Calculated properties

Pd4S [P-421c], at 300 K by r²SCAN → cubic anharmonicity of the forces at classical thermal amplitudes as a percentage of the harmonic term 24, Γ$_{4ph}$ as a percentage of Γ$_{total}$ for heat-carrying phonons 13, wave-like tunneling share of κ$_{L}$ in percent 21
columbite-(Mn) (MnNb$_{2}$O$_{6}$), 600 K by r2SCAN+U → cubic anharmonicity of the forces at classical thermal amplitudes as a percentage of the harmonic term 21, Γ$_{4ph}$ as a percentage of Γ$_{total}$ for heat-carrying phonons 8, wave-like tunneling share of κ$_{L}$ in percent 29
orthorhombic F$_{4}$MgV [Cmmm, orthorhombic], 300 K by r2SCAN+U → cubic anharmonicity of the forces at classical thermal amplitudes as a percentage of the harmonic term 20, Γ$_{4ph}$ as a percentage of Γ$_{total}$ for heat-carrying phonons 11, wave-like tunneling share of κ$_{L}$ in percent 2
Ge3O4 [Pbam], at 600 K by r²SCAN → cubic anharmonicity of the forces at classical thermal amplitudes as a percentage of the harmonic term 21, Γ$_{4ph}$ as a percentage of Γ$_{total}$ for heat-carrying phonons 8, wave-like tunneling share of κ$_{L}$ in percent 10
D022 Al$_{3}$Nb, 600 K by r²SCAN → cubic anharmonicity of the forces at classical thermal amplitudes as a percentage of the harmonic term 16, Γ$_{4ph}$ as a percentage of Γ$_{total}$ for heat-carrying phonons 19, wave-like tunneling share of κ$_{L}$ in percent 2
NdSeF [P4/nmm], at 600 K by r²SCAN → cubic anharmonicity of the forces at classical thermal amplitudes as a percentage of the harmonic term 22, Γ$_{4ph}$ as a percentage of Γ$_{total}$ for heat-carrying phonons 12, wave-like tunneling share of κ$_{L}$ in percent 8
D019 Co$_{3}$W, 300 K by r²SCAN → cubic anharmonicity of the forces at classical thermal amplitudes as a percentage of the harmonic term 12, Γ$_{4ph}$ as a percentage of Γ$_{total}$ for heat-carrying phonons 5, wave-like tunneling share of κ$_{L}$ in percent 1
monoclinic AgAuBaGeSe$_{4}$ [C2, monoclinic], 300 K by r2SCAN+rVV10 → cubic anharmonicity of the forces at classical thermal amplitudes as a percentage of the harmonic term 22, Γ$_{4ph}$ as a percentage of Γ$_{total}$ for heat-carrying phonons 25, wave-like tunneling share of κ$_{L}$ in percent 17
BaMg(SO4)2 [R-3], at 300 K by r²SCAN → cubic anharmonicity of the forces at classical thermal amplitudes as a percentage of the harmonic term 12, Γ$_{4ph}$ as a percentage of Γ$_{total}$ for heat-carrying phonons 12, wave-like tunneling share of κ$_{L}$ in percent 10
monoclinic Ba$_{2}$P$_{2}$S$_{6}$ [P2$_{1}$/c, monoclinic], 300 K by r2SCAN+rVV10 → cubic anharmonicity of the forces at classical thermal amplitudes as a percentage of the harmonic term 16, Γ$_{4ph}$ as a percentage of Γ$_{total}$ for heat-carrying phonons 7, wave-like tunneling share of κ$_{L}$ in percent 7
Hg2Ge2AsP3 [C2], at 300 K by r²SCAN → cubic anharmonicity of the forces at classical thermal amplitudes as a percentage of the harmonic term 18, Γ$_{4ph}$ as a percentage of Γ$_{total}$ for heat-carrying phonons 21, wave-like tunneling share of κ$_{L}$ in percent 3
TiAl3 [I4/mmm], at 600 K by r²SCAN → cubic anharmonicity of the forces at classical thermal amplitudes as a percentage of the harmonic term 18, Γ$_{4ph}$ as a percentage of Γ$_{total}$ for heat-carrying phonons 25